DFT results

DFT-r2SCAN run on La2CoRu2 (Immm, No. 71) finished: elastic constant (C11) = 141 GPa, elastic constant (C12) = 97.9 GPa, elastic constant (C13) = 65.1 GPa, elastic constant (C22) = 136 GPa, elastic constant (C23) = 68.3 GPa, elastic constant (C33) = 128 GPa
r2SCAN+rVV10 run on C13H12BrN3O4 (Cc, No. 9) finished: mean Bader basin volume (C) = 9.2 Å³, mean Bader basin volume (H) = 6.2 Å³, mean Bader basin volume (O) = 15.7 Å³, mean Bader basin volume (N) = 11.6 Å³, mean Bader basin volume (Br) = 37.3 Å³
r2SCAN+U run on Li2Cr2SnO6 (Cmce) finished: volume = 11 Å³/atom
DFT-r2SCAN run on Hf3MnIr2 (Cmmm, No. 65) finished: states at the Fermi level = 0.28 per eV per atom
DFT-PBEsol run on LaPd2Al4Si (P4/nmm, No. 129), Cu replacing Pd (CuPd) (5-fold site), substituted fraction x = 1/8 finished: density of states within about 0.4 eV of the Fermi level = 0.356 states/eV per atom
DFT-r2SCAN run on Mo5B3 (I4/mcm) finished: density = 9.05 g/cm³, energy above competing phases = 24 meV/atom, cohesive energy = 6.21 eV/atom, states at Fermi level = 0.48 per eV per atom
DFT-PBEsol run on Mg3MnSe2Te2 (R3m, No. 160) (remark: not the ground state) finished: lowest optical phonon at the zone centre (negative if imaginary) = 27.58 cm⁻¹
r2SCAN+rVV10 run on Cs2SnSe3 (C2/m), (001) surface finished: surface energy = 0.2 J/m2
r2SCAN+U run on Ba2Cu2Te4O11Br2 (P-1, No. 2) finished: energy above hull = 0.0 meV/atom, density = 5.53 g/cm³, formation energy with spin-orbit coupling = -1.585 eV/atom
DFT-r2SCAN run on FePd5Se (P4/mmm, No. 123) finished: log moment slope with log volume = 0.42, hydrostatic bulk modulus = 150 GPa
DFT-r2SCAN run on Ni5Pt4Au (P4/mmm, No. 123) finished: plasma frequency = 5.92 eV, rms Fermi velocity = 4.19 ×10⁵ m/s, resistivity times mean free path = 7.87 ×10⁻¹⁶ Ω m², lowest plasma frequency = 5.05 eV, highest plasma frequency = 6.31 eV, resistivity times mean free path along best axis = 6.54 ×10⁻¹⁶ Ω m²
r2SCAN and r2SCAN+rVV10 run on SeS (C2) finished: refractive indices for light polarised (at θ = 82° from z and φ = 180° from x) = 2.241, refractive indices for light polarised (along b) = 2.322, refractive indices for light polarised (at θ = 8° from z and φ = 0° from x) = 2.956
DFT-r2SCAN run on CaRh3B2 (P6/mmm, No. 191) finished: colour CIELAB (L*) = 75, colour CIELAB (a*) = -1, colour CIELAB (b*) = 10, colour CIELAB (C*) = 10
DFT-r2SCAN run on AgAlGeS4 (I-4, No. 82), -1% uniaxial deformation along [001] finished: onset of strong absorption (10 per μm) = 3.241 eV, reflectance at 589 nm = 19.18 %, refractive index at 589 nm = 2.558, extinction coefficient at 589 nm = 0.000, refractive index at 193 nm = 2.252, extinction coefficient at 193 nm = 1.510
DFT-r2SCAN run on K3Y(BO3)2 (P-3m1, No. 164) finished: field gradient Vzz (O) = -6.44 ×10²¹ V/m², field gradient's asymmetry (O) = 0.61, quadrupole coupling size (O) = 3.99 MHz, highest NQR line (O) = 1.13 MHz
r2SCAN+rVV10 run on C12H9N5PtS2 (P-1, No. 2) finished: calculated least direct gap with spin-orbit coupling = 2.61 eV
DFT-r2SCAN run on CuSnSeF (P4/nmm) finished: hole mass (in the ab plane) = 0.48 m_e, hole mass (along c) = 6.6 m_e
DFT-HSE06 run on Sr6Al7O16F (I-42d, No. 122), F on the O site (FO), crystallographic site 16e, x/a = 0.07, y/b = 0.19, z/c = 0.31 finished: transition level above valence band (+1/-1) = 4.89 eV, transition level below conduction band (+1/-1) = 0.37 eV
r2SCAN+rVV10 with HSE06 band edges run on F-43m ZnSe(110) on Amm2 KNbO3(010) finished: valence offset (film less substrate) = 3.17 eV, conduction offset (film less substrate) = 2.22 eV
r2SCAN + SOC run on NbNiTe5 (Cmcm, No. 63), electrons (remark: The undoped crystal's own electrons and holes change the coefficient by 10 μV/K or more up to 10²⁰ per cm³ at 300 K, up to 10²¹ at 600 K and up to 10²¹ at 900 K, and the second set's often at heavier doping and lower temperature too. Those values hang on the overlap, and on giving electrons and holes the same relaxation time. r2SCAN can close a real gap. HSE06 gives these bands no gap) finished: Seebeck coefficient at 600 K (doping 1e+18 per cm³) = 0 μV/K, Seebeck coefficient at 600 K (doping 1e+19 per cm³) = 0 μV/K, Seebeck coefficient at 600 K (doping 1e+20 per cm³) = 0 μV/K, Seebeck coefficient at 600 K (doping 1e+21 per cm³) = -2 μV/K
DFT-r2SCAN run on HfZrPd2Ag2In2 (P-4m2) finished: electrons per atom (filled shells, Ag 4d) = 9.7, band centre from the Fermi level (filled shells, Ag 4d) = -5.65 eV, electrons per atom (filled shells, In 5s) = 1.1, band centre from the Fermi level (filled shells, In 5s) = -6.47 eV, electrons per atom (filled shells, In 5p) = 2.6, band centre from the Fermi level (filled shells, In 5p) = -2.98 eV
DFT-r2SCAN run on PrVO4 (I41/amd) finished: vibrational free energy (50 K) = 70 meV/atom, vibrational free energy (100 K) = 68 meV/atom, vibrational free energy (200 K) = 58 meV/atom, vibrational free energy (298 K) = 41 meV/atom, vibrational free energy (600 K) = -48 meV/atom, vibrational free energy (1000 K) = -221 meV/atom
r2SCAN + SOC run on InAlS3 (Cmc21), electrons finished: Seebeck coefficient at 900 K (doping 1e+18 per cm³) = -656 μV/K, Seebeck coefficient at 900 K (doping 1e+19 per cm³) = -459 μV/K, Seebeck coefficient at 900 K (doping 1e+20 per cm³) = -268 μV/K, Seebeck coefficient at 900 K (doping 1e+21 per cm³) = -124 μV/K
DFT-r2SCAN run on Sr2Pd3ZnGe4 (P-4m2, No. 115) finished: colour CIELAB (L*) = 81, colour CIELAB (a*) = 1, colour CIELAB (b*) = 13, colour CIELAB (C*) = 13
r2SCAN+U run on KPuBr6 (R-3) finished: magnetic moment = 0.0 μB/atom
MACE-MPA-0 (machine-learned potential) run on Pb3Zn2S3Te2 (R3m, No. 160) finished: lowest optical phonon at the zone centre (negative if imaginary) = -38.85 cm⁻¹
r2SCAN + SOC run on Ni8Ir2Zn (C2/m, No. 12) finished: magnetic anisotropy constant = 2.63 MJ/m³, magnetic anisotropy energy = 0.21 meV per magnetic atom, magnetic anisotropy field = 11 T, magnetic hardness parameter = 3.15, bound on the energy product = 66 kJ/m³, spin magnetisation = 0.58 T
r2SCAN+rVV10 run on K3AsS3 (P213) finished: quadrupole coupling size (S) = 28.7 MHz, highest NQR line (S) = 14.4 MHz
DFT-r2SCAN run on ZrRhIn2 (I4/mmm, No. 139) finished: plasma frequency = 3.41 eV, rms Fermi velocity = 3.62 ×10⁵ m/s, resistivity times mean free path = 17.6 ×10⁻¹⁶ Ω m², lowest plasma frequency = 3.36 eV, highest plasma frequency = 3.53 eV, resistivity times mean free path along best axis = 16.9 ×10⁻¹⁶ Ω m²
DFT-r2SCAN run on VW7 (R-3m, No. 166) finished: absorption of a small sphere in water (400 to 700 nm) = 11 μm²/μm³, absorption of a small sphere in water (700 to 1350 nm) = 4.4 μm²/μm³
r2SCAN+D3(BJ) run on MgAlInSe4 (Imma, No. 74) finished: calculated band gap = 1.4 eV
DFT-r2SCAN run on CoRh2Al8 (Immm, No. 71) finished: plasma frequency = 3.65 eV, rms Fermi velocity = 5.34 ×10⁵ m/s, resistivity times mean free path = 21.8 ×10⁻¹⁶ Ω m², lowest plasma frequency = 3.16 eV, highest plasma frequency = 4.27 eV, resistivity times mean free path along best axis = 17.2 ×10⁻¹⁶ Ω m²